First-principles data

r²SCAN+rVV10 gives trigonal Pr2O2Se(01-11)/monoclinic GaTe(20-1) an ideal work of separation of 0.32 J/m^2, a shortest film–substrate distance of 3.24 angstrom and a dipole-induced potential shift at the interface of 0.05 eV.

r²SCAN+rVV10 gives zinc-blende AgI(110)/hexagonal InGaO3(10-12) an ideal work of separation of 0.428 J/m^2, a shortest film–substrate distance of 2.21 angstrom and a dipole-induced potential shift at the interface of -0.343 eV.

r²SCAN+rVV10 gives R-3m B(01-12) on Pbca HfO2(001) an ideal work of separation of 2.58 J/m^2, a shortest film–substrate distance of 1.41 angstrom and a dipole-induced potential shift at the interface of -0.06 eV.

r²SCAN+rVV10 gives P-3m1 PtSe2(0001) on P4/nmm CuMnAs(100) an ideal work of separation of 0.69 J/m^2, a shortest film–substrate distance of 2.44 angstrom and a work function of the film minus that of the substrate of 0.68 eV.

r²SCAN+rVV10 gives CsCl-type VTc(110)/hexagonal Zr3Al3C5(0001) an ideal work of separation of 3.53 J/m^2, a shortest film–substrate distance of 2.53 angstrom and a work function of the film minus that of the substrate of 2.15 eV.

r²SCAN+rVV10 predicts that cubic SrN2O6(100)/cubic Ge(100) has an ideal work of separation of 0.507 J/m^2, a shortest film–substrate distance of 2.17 angstrom and a dipole-induced potential shift at the interface of -0.202 eV.

r²SCAN+rVV10 gives tetragonal AgGaSe2(101)/cubic Cs2GeF6(110) an ideal work of separation of 0.20 J/m^2, a shortest film–substrate distance of 2.01 angstrom and a dipole-induced potential shift at the interface of 0.90 eV.

r²SCAN+rVV10 gives orthorhombic HfSi(210)/orthorhombic Sr2Sn(100) (remark: this method failed a lab check: work of separation) an ideal work of separation of 1.17 J/m^2.